DFT-r2SCAN gives V$_{3}$HfTa$_{4}$C$_{6}$ (P1) a mean separation ⟨d⟩ between hafnium and its 4 closest neighbors of 2.206 Å.